Q: What does DFT (r2SCAN) give for Ga2AlN3 (C2221)?
A: The D_calc is 5.221 g cm⁻³, the average nearest-neighbor distance ⟨dNN⟩ is 1.908 Å, the length of lattice vector a is 4.452 Å, the b-axis lattice constant is 13.36 Å, the cell length c is 4.457 Å and the average distance from the N site to its 4 nearest neighbors is 1.929 Å.

Q: What does r2SCAN+rVV10 give for Ge2O3 (R-3)?
A: The D_calc is 4.881 g cm⁻³, the average nearest-neighbor distance ⟨dNN⟩ is 1.904 Å, the length of lattice vector a is 4.845 Å, the cell length c is 19.41 Å and the average distance d_avg from Ge to the 3 nearest atoms is 1.929 Å.

Task: estimate the DFT (r2SCAN) result for glassy Zr60B25N15 (at.%) (remark: a learned potential made the glass).
Answer: material density 6.178 g cm⁻³ and E_form -0.703 eV atom⁻¹

Q: What does DFT (r2SCAN) give for Mo8Re4PdSb2 (I4/mmm)?
A: The D_calc is 12.56 g cm⁻³, the energy of cohesion is 5.54 eV atom⁻¹ and the density of states at the Fermi level is 0.653 per eV per atom.

Task: estimate the DFT (r2SCAN) result for Sc2ZrO4 (Cmcm).
Answer: D_calc 5.10 g cm⁻³, energy relative to competing phases 184 meV per atom, energy of cohesion 6.99 eV atom⁻¹ and density of states at the Fermi level 0.32 per eV per atom

Task: estimate the DFT (r2SCAN) result for Ag5InO4 (P2/m).
Answer: D_calc 8.594 g cm⁻³, average nearest-neighbor distance ⟨dNN⟩ 2.231 Å, length of lattice vector a 5.463 Å, b-axis lattice constant 3.205 Å, cell length c 7.931 Å and interaxial angle β in the conventional cell 92.08 deg

Task: estimate the DFT (PBEsol) result for Ba2Ni3O5 (Cmmm).
Answer: D_calc 6.237 g cm⁻³, average nearest-neighbor distance ⟨dNN⟩ 2.029 Å, length of lattice vector a 3.776 Å, b-axis lattice constant 19.11 Å, cell length c 3.915 Å and average distance from the Ni site to its 4 nearest neighbors 1.879 Å

Q: What does DFT (r2SCAN) give for SmMgAu (P-62m)?
A: The D_calc is 8.77 g cm⁻³, the energy relative to competing phases is -39 meV per atom and the density of states at the Fermi level is 0.73 per eV per atom.